Calculated properties

According to r²SCAN, karrooite (Ti₂MgO₅) (space group Cmcm, No. 63) has a binding energy E_b of the Frohlich hole polaron of 248 meV and an electron Fröhlich polaron binding energy of 299 meV.
According to r²SCAN, chalcopyrite MgGeP₂ has a binding energy E_b of the Frohlich hole polaron of 13 meV and an electron Fröhlich polaron binding energy of 12 meV.